Computed values

Q: What does r2SCAN meta-GGA give for La8Ni2Rh (C2/m)?
A: The electronic density of states at the Fermi level N(E_F) is 0.90 per eV per atom.

Q: What does r2SCAN meta-GGA give for PtTl2 (I4/mcm)?
A: The electronic density of states at the Fermi level N(E_F) is 0.36 per eV per atom.

Q: What does r2SCAN meta-GGA give for intermetallic La3Ni7Ag2 (R-3m)?
A: The electronic density of states at the Fermi level N(E_F) is 0.60 per eV per atom.

Task: estimate the r2SCAN meta-GGA result for the palladium copper arsenide PdCu14As (Amm2).
Answer: electronic density of states at the Fermi level N(E_F) 0.36 per eV per atom

Task: estimate the r2SCAN meta-GGA result for intermetallic La3Pt3Ga8 (C2/m).
Answer: electronic density of states at the Fermi level N(E_F) 0.39 per eV per atom

Q: What does r2SCAN+U give for the bismuth iron fluoride Bi2FeF11 (Ibam)?
A: The electronic density of states at the Fermi level N(E_F) is 0.13 per eV per atom.

Q: What does r2SCAN meta-GGA give for intermetallic MgHf2Rh2 (P4/mbm)?
A: The electronic density of states at the Fermi level N(E_F) is 0.59 per eV per atom.

Q: What does r2SCAN meta-GGA give for the praseodymium rhodium germanide PrRh2Ge2 (I4/mmm)?
A: The electronic density of states at the Fermi level N(E_F) is 0.54 per eV per atom.

Task: estimate the r2SCAN meta-GGA result for the barium silver zirconium oxide Ba4AgZr3O12 (Im-3m).
Answer: electronic density of states at the Fermi level N(E_F) 0.17 per eV per atom

Q: What does r2SCAN meta-GGA give for intermetallic HfTa4Ir5 (P4/mmm)?
A: The electronic density of states at the Fermi level N(E_F) is 0.71 per eV per atom.

Task: estimate the r2SCAN meta-GGA result for SrPd2Ga3 (Cmcm).
Answer: electronic density of states at the Fermi level N(E_F) 0.43 per eV per atom

Task: estimate the r2SCAN meta-GGA result for Tm6Mn23 (Fm-3m).
Answer: electronic density of states at the Fermi level N(E_F) 0.44 per eV per atom

Task: estimate the r2SCAN+rVV10 result for the lanthanum yttrium scandium telluride La2YScTe4 (P2/m).
Answer: electronic density of states at the Fermi level N(E_F) 0.64 per eV per atom

Task: estimate the r2SCAN meta-GGA result for intermetallic CoPt7 (Fm-3m).
Answer: electronic density of states at the Fermi level N(E_F) 0.94 per eV per atom

Task: estimate the r2SCAN meta-GGA result for the hafnium nickel nitride Hf6Ni2N (C2/m).
Answer: electronic density of states at the Fermi level N(E_F) 0.69 per eV per atom

Task: estimate the r2SCAN meta-GGA result for intermetallic Fe6Ni5Pd (Cmmm).
Answer: electronic density of states at the Fermi level N(E_F) 0.60 per eV per atom

Task: estimate the r2SCAN meta-GGA result for PuRhIrGe2 (I-4m2).
Answer: electronic density of states at the Fermi level N(E_F) 0.52 per eV per atom

Q: What does r2SCAN meta-GGA give for intermetallic ScIrZn (Cmcm)?
A: The electronic density of states at the Fermi level N(E_F) is 0.53 per eV per atom.

Task: estimate the r2SCAN+rVV10 result for the lanthanum bismuth selenide La4BiSe3 (I4/mmm).
Answer: electronic density of states at the Fermi level N(E_F) 0.56 per eV per atom

Q: What does r2SCAN meta-GGA give for intermetallic AcNiZn (P-6m2)?
A: The electronic density of states at the Fermi level N(E_F) is 0.58 per eV per atom.

Q: What does r2SCAN meta-GGA give for Y2MnRh3Ge4 (P-4m2)?
A: The electronic density of states at the Fermi level N(E_F) is 0.50 per eV per atom.

Q: What does r2SCAN+rVV10 give for Laves phase Bi2Rb?
A: The electronic density of states at the Fermi level N(E_F) is 0.40 per eV per atom.

Q: What does r2SCAN meta-GGA give for intermetallic Y3Ag3Al8 (Immm)?
A: The electronic density of states at the Fermi level N(E_F) is 0.30 per eV per atom.

Q: What does r2SCAN meta-GGA give for intermetallic InGa14Sn (Amm2)?
A: The electronic density of states at the Fermi level N(E_F) is 0.36 per eV per atom.